First-principles data

We ran r2SCAN+U on CaLa4Mo2O12 (P-1) and found that its formation energy is -3.16 eV/atom.